We ran PBEsol+DMFT at 600 K on Co2SiO4 [Pnma] and found that its fraction of states at the poorer edge of the gap from a single magnetic species in dynamical mean-field theory is 89 % and its DMFT lasting moment m averaged over the Co sites is 2.89 Bohr magnetons.